We ran DFT-PBE on CaFe2Ag3Al6 (P6/mmm) (remark: another spin order may be lower) and found that its total magnetic moment is 3.26 μB per formula unit. When Al5ZnTa2 (P4/mmm) is calculated with DFT-r2SCAN, the net magnetic moment per f.u. is 0.00 Bohr magnetons. When Ga2Ca3N4 (C2/c) is calculated with DFT-HSE06, the net magnetic moment per f.u. is 0.00 Bohr magnetons. When CoTiGe (P-62m) is calculated with AM05, the total magnetic moment is 0.00 μB per formula unit. We ran DFT-r2SCAN on ZrMgLu2N4 (I4/mmm) and found that its total spin moment is 0.00 μB per formula unit. When YbThIr (Cmcm) is calculated with r²SCAN+rVV10, the net moment per formula unit is 0.00 μB. We ran r²SCAN+rVV10 on Fr2Te (Fm-3m) and found that its magnetic moment is 0.00 μB/formula unit. When Ti3HfO8 (P2/c) is calculated with DFT-HSE06, the net magnetic moment per f.u. is 0.00 Bohr magnetons. When GaInAu2 (P2_1/m) is calculated with r²SCAN+rVV10, the magnetic moment per formula unit is 0.00 μB. When Mo2Bi6TeO18 (Pc) is calculated with DFT-r2SCAN, the total spin moment is 0.00 μB/formula unit. We ran r²SCAN+U on lithium nickel vanadate (P4_122) (remark: the magnetic order is undecided) and found that its total spin moment is 2.00 μB per formula unit. When TlAgSnTe2 (C2/m) is calculated with r²SCAN+rVV10, the total magnetic moment is 0.00 μB/formula unit. When NaNbO4H2 (Fdd2) is calculated with DFT-PBEsol, the total magnetic moment is 0.00 μB per formula unit. We ran DFT-PBE on Ba2SiSe4 (P2_1/m) and found that its magnetic moment is 0.00 μB per formula unit. We ran AM05 on Ni2PtCo6 (P-3m1) (remark: another spin order may be lower) and found that its magnetic moment is 11.38 μB/formula unit. When FeVP2O8 (P2_1/m) is calculated with DFT-r2SCAN (remark: other calculations of this phase find no net moment), the magnetic moment is 3.0 μB/formula unit.